Simulation summary

Compound  Symmetry  Case  Method  Remark  Result
Mg4Te3S  Pmm2  -  HSE06 with spin-orbit coupling where it matters, averaged at 300 K, over all directions  -  mean hole mass in HSE06 0.73 mₑ
trigonal Zr3AlCN  P-3m1  -  DFT (r2SCAN)  -  elastic constant (C11) 319 GPa; elastic constant (C12) 80.2 GPa; elastic constant (C13) 95.0 GPa; elastic constant (C33) 273 GPa; elastic constant (C44) 117 GPa; elastic constant (C14) 2.6 GPa
orthorhombic Mg2FeIrGe2  Ibam  -  DFT (r2SCAN)  -  plasma frequency 1.64 eV; rms Fermi velocity 3.00 ×10⁵ m/s; resistivity times mean free path 59.0 ×10⁻¹⁶ Ω m²; lowest plasma frequency 1.33 eV; highest plasma frequency 1.90 eV; resistivity times mean free path along best axis 44.8 ×10⁻¹⁶ Ω m²
orthorhombic Mg2Al4Si5O18  Cccm  Al-on-Si antisite defect, site 4a at 0 0 0.25  DD-RSH-CAM  further charges may be stable  transition level above valence band (0/-1) 3.60 eV; transition level below conduction band (0/-1) 6.29 eV
tetragonal Ba2Ag4Ga3Ge  P-4m2  -  DFT (r2SCAN)  -  field gradient Vzz (Ba) -0.79 ×10²¹ V/m²; field gradient's asymmetry (Ba) 0.34; quadrupole coupling size (Ba) 4.50 MHz; highest NQR line (Ba) 2.29 MHz; field gradient Vzz (Ge) -9.72 ×10²¹ V/m²; field gradient's asymmetry (Ge) 0.00
InSn2Te3  Immm  -  r2SCAN+rVV10  -  reflectance (450 nm) 63 %; reflectance (550 nm) 70 %; reflectance (633 nm) 67 %; reflectance (650 nm) 66 %
hexagonal Ti5Ga4  P6_3/mcm  -  DFT (r2SCAN)  has imaginary modes  most imaginary phonon frequency -45 cm-1; highest phonon frequency 320 cm-1
tetragonal ordered Ta0.5Nb0.5Ni2Al3  I4/mmm  -  DFT (PBEsol)  without LO-TO splitting  top optical phonon 362 cm⁻¹
orthorhombic CaO4Cl2  Ccce  ultrathin sheet, 2 layers  rVV10  -  mean electron mass 0.69 electron masses
triclinic ordered CsAsTe0.5S0.5Se2  P1  -  DFT (PBEsol)  -  lowest optical phonon at the zone centre (negative if imaginary) 30.35 cm⁻¹
trigonal MoN  P3m1  -  r2SCAN+SOC  -  density of states within about 0.4 eV of the Fermi level 0.553 states/eV per atom
orthorhombic ordered Ta0.6Nb0.4C  Immm  +1.5% biaxial strain in the (010) plane  optB88-vdW  -  density of states within about 0.2 eV of the Fermi level 0.353 states/eV per atom